Computed values

* monoclinic SnIn2HgBr4 in #12: r2SCAN+rVV10 mean Bader basin volume (Hg) 33.7 Å³, mean Bader basin volume (In) 26.7 Å³, mean Bader basin volume (Sn) 23.1 Å³, mean Bader basin volume (Br) 34.8 Å³
* monoclinic Sn4Ca3Ba2 in #14: r2SCAN meta-GGA mean Bader basin volume (Ba) 31.1 Å³, mean Bader basin volume (Ca) 16.8 Å³, mean Bader basin volume (Sn) 50.3 Å³
* cubic HgTm in #221: r2SCAN meta-GGA mean Bader basin volume (Tm) 16.9 Å³, mean Bader basin volume (Hg) 31.2 Å³
* ScZr2N3 in Immm: r2SCAN meta-GGA mean Bader basin volume (Sc) 8.8 Å³, mean Bader basin volume (Zr) 11.4 Å³, mean Bader basin volume (N) 13.1 Å³